{"formula": "CdTe", "sg": "I4/mmm, No. 139", "xc": "r²SCAN", "cell volume V (4 atoms) [Å³]": 112.7}
{"formula": "Zn6ZrO8", "sg": "Fm-3m, No. 225", "xc": "PBEsol", "cell volume V (60 atoms) [Å³]": 642.5}
{"formula": "Mn2FePt", "sg": "I-4m2, No. 119", "xc": "r²SCAN", "cell volume V (8 atoms) [Å³]": 110.3}
{"formula": "MgZn3Te4", "sg": "P3m1, No. 156", "xc": "vdW-DF-cx", "cell volume V [Å³]": 245.5, "number of atoms in the cell": 8, "volume per atom [Å³]": 30.68}
{"formula": "graphite (C)", "sg": "P6_3/mmc, No. 194", "xc": "rVV10", "cell volume V (4 atoms) [Å³]": 35.74, "volume per atom [Å³]": 8.935}
{"formula": "CuInAl3GaO8", "sg": "R3m, No. 160", "xc": "HSE06", "cell volume V (hexagonal axes) [Å³]": 424.9, "number of atoms in the cell": 42}
{"formula": "Ti3Pd5", "sg": "P4/mmm, No. 123", "xc": "PET-OMAD-S (machine-learned potential)", "cell volume V [Å³]": 120.2, "number of formula units Z": 1}
{"formula": "VWTi2C4", "sg": "R-3m, No. 166", "xc": "r²SCAN", "cell volume V (hexagonal axes, Z = 3) [Å³]": 237.2}
{"formula": "BiSe2", "sg": "C2/m, No. 12", "xc": "PET-OMAD-S+D3(BJ) (machine-learned potential)", "cell volume V (Z = 8) [Å³]": 598.5}
{"formula": "Ga3In4As4Sb3", "sg": "R3m, No. 160", "xc": "PBEsol", "cell volume V (hexagonal axes) [Å³]": 1192, "number of formula units Z": 3, "volume per atom [Å³]": 28.38}
{"formula": "Ba3As2O8", "sg": "R-3m, No. 166", "xc": "PBEsol", "cell volume V (hexagonal axes) [Å³]": 603.7, "number of atoms in the cell": 39}
{"formula": "CaZnAs", "sg": "C2/m, No. 12", "xc": "PET-MAD-S 1.6+D3(BJ) (machine-learned potential)", "cell volume V (Z = 4) [Å³]": 266.1, "volume per atom [Å³]": 22.18}